Compound & Space group & Functional & Result \\
\hline
Au$_2$Ba$_6$N & No. 14 & r2SCAN & Fermi-level DOS projected onto Ba 5d orbitals (per eV per Ba atom) 0.78; Fermi-level DOS projected onto Au 5d orbitals (per eV per Au atom) 0.040; Fermi-level DOS projected onto N 2p orbitals (per eV per N atom) 0.15 \\
Al$_3$PtTa$_2$ & No. 166 & r2SCAN & Fermi-level DOS projected onto Ta 5d orbitals (per eV per Ta atom) 0.75; Fermi-level DOS projected onto Pt 5d orbitals (per eV per Pt atom) 0.25; Fermi-level DOS projected onto Al 3p orbitals (per eV per Al atom) 0.14 \\
Ga$_7$Hf & No. 225 & r2SCAN & Fermi-level DOS projected onto Hf 5d orbitals (per eV per Hf atom) 0.59; Fermi-level DOS projected onto Ga 4s orbitals (per eV per Ga atom) 0.091; Fermi-level DOS projected onto Ga 4p orbitals (per eV per Ga atom) 0.24 \\
PdAu2Zn6 & C2/m & r2SCAN & Fermi-level DOS projected onto Pd 4d orbitals (per eV per Pd atom) 0.099; Fermi-level DOS projected onto Au 5d orbitals (per eV per Au atom) 0.040; Fermi-level DOS projected onto Zn 3d orbitals (per eV per Zn atom) 0.004 \\
Ir2TaIn & P4/mmm & r2SCAN & Fermi-level DOS projected onto Ir 5d orbitals (per eV per Ir atom) 0.37; Fermi-level DOS projected onto Ta 5d orbitals (per eV per Ta atom) 1.01; Fermi-level DOS projected onto In 5s orbitals (per eV per In atom) 0.027; Fermi-level DOS projected onto In 5p orbitals (per eV per In atom) 0.092 \\
La2AgZn3Ge4 & P-4m2 & r2SCAN & Fermi-level DOS projected onto La 5d orbitals (per eV per La atom) 0.17; Fermi-level DOS projected onto La 4f orbitals (per eV per La atom) 0.083; Fermi-level DOS projected onto Ag 4d orbitals (per eV per Ag atom) 0.031; Fermi-level DOS projected onto Zn 3d orbitals (per eV per Zn atom) 0.007; Fermi-level DOS projected onto Ge 4s orbitals (per eV per Ge atom) 0.024; Fermi-level DOS projected onto Ge 4p orbitals (per eV per Ge atom) 0.18 \\
Ga$_2$La$_5$Sn$_2$ & No. 64 & r2SCAN & Fermi-level DOS projected onto La 5d orbitals (per eV per La atom) 0.52; Fermi-level DOS projected onto La 4f orbitals (per eV per La atom) 0.082; Fermi-level DOS projected onto Ga 4s orbitals (per eV per Ga atom) 0.013; Fermi-level DOS projected onto Ga 4p orbitals (per eV per Ga atom) 0.66; Fermi-level DOS projected onto Sn 5s orbitals (per eV per Sn atom) 0.011; Fermi-level DOS projected onto Sn 5p orbitals (per eV per Sn atom) 0.55 \\
La3Ni4Sb4 & Immm & r2SCAN & Fermi-level DOS projected onto La 5d orbitals (per eV per La atom) 0.56; Fermi-level DOS projected onto La 4f orbitals (per eV per La atom) 0.058; Fermi-level DOS projected onto Ni 3d orbitals (per eV per Ni atom) 0.43; Fermi-level DOS projected onto Sb 5s orbitals (per eV per Sb atom) 0.011; Fermi-level DOS projected onto Sb 5p orbitals (per eV per Sb atom) 0.19 \\
Al$_2$Mg$_3$Sc$_2$ & No. 65 & r2SCAN & Fermi-level DOS projected onto Sc 3d orbitals (per eV per Sc atom) 0.85; Fermi-level DOS projected onto Al 3p orbitals (per eV per Al atom) 0.19 \\
BaPd5Sb2 & Immm & r2SCAN & Fermi-level DOS projected onto Ba 5d orbitals (per eV per Ba atom) 0.36; Fermi-level DOS projected onto Pd 4d orbitals (per eV per Pd atom) 0.34; Fermi-level DOS projected onto Sb 5s orbitals (per eV per Sb atom) 0.040; Fermi-level DOS projected onto Sb 5p orbitals (per eV per Sb atom) 0.59 \\
RuSc$_3$Zr & No. 12 & r2SCAN & Fermi-level DOS projected onto Sc 3d orbitals (per eV per Sc atom) 0.64; Fermi-level DOS projected onto Zr 4d orbitals (per eV per Zr atom) 0.78; Fermi-level DOS projected onto Ru 4d orbitals (per eV per Ru atom) 0.21 \\
Cr$_2$GePt$_9$ & No. 123 & r2SCAN & Fermi-level DOS projected onto Cr 3d orbitals (per eV per Cr atom) 1.51; Fermi-level DOS projected onto Pt 5d orbitals (per eV per Pt atom) 0.97; Fermi-level DOS projected onto Ge 4s orbitals (per eV per Ge atom) 0.057; Fermi-level DOS projected onto Ge 4p orbitals (per eV per Ge atom) 0.16 \\
CaNi2Ga & R-3m & r2SCAN & Fermi-level DOS projected onto Ca 3d orbitals (per eV per Ca atom) 0.26; Fermi-level DOS projected onto Ni 3d orbitals (per eV per Ni atom) 0.65; Fermi-level DOS projected onto Ga 4s orbitals (per eV per Ga atom) 0.039; Fermi-level DOS projected onto Ga 4p orbitals (per eV per Ga atom) 0.59 \\
Co$_5$W & No. 189 & r2SCAN & Fermi-level DOS projected onto W 5d orbitals (per eV per W atom) 0.68; Fermi-level DOS projected onto Co 3d orbitals (per eV per Co atom) 0.91 \\
CuTaVS4 & Imma & r2SCAN & Fermi-level DOS projected onto Cu 3d orbitals (per eV per Cu atom) 0.12; Fermi-level DOS projected onto Ta 5d orbitals (per eV per Ta atom) 0.36; Fermi-level DOS projected onto V 3d orbitals (per eV per V atom) 1.27; Fermi-level DOS projected onto S 3p orbitals (per eV per S atom) 0.12 \\
Au$_4$GaLa$_2$Si$_3$ & No. 115 & r2SCAN & Fermi-level DOS projected onto La 5d orbitals (per eV per La atom) 0.54; Fermi-level DOS projected onto La 4f orbitals (per eV per La atom) 0.11; Fermi-level DOS projected onto Au 5d orbitals (per eV per Au atom) 0.11; Fermi-level DOS projected onto Ga 4s orbitals (per eV per Ga atom) 0.11; Fermi-level DOS projected onto Ga 4p orbitals (per eV per Ga atom) 0.27; Fermi-level DOS projected onto Si 3p orbitals (per eV per Si atom) 0.33 \\